Computed values

| Compound | Space group | System | Method | Median free path ℓ of the phonons that carry heat [nm] | Median group velocity vg of the heat carriers [km/s] | Median relaxation time τ of the heat carriers [ps] |
|---|---|---|---|---|---|---|
| orthorhombic MgZr₂O₅ | Cmcm | at T = 600 K | r2SCAN | 30 | 3.6 | 6.7 |